First-principles data

Calculations on cubic MgSe$_{2}$(110) on tetragonal Zn$_{3}$P$_{2}$(100) with r²SCAN+rVV10 with HSE06 band edges yield a valence offset (film less substrate) of -0.819 eV and a conduction offset (film less substrate) of 0.675 eV.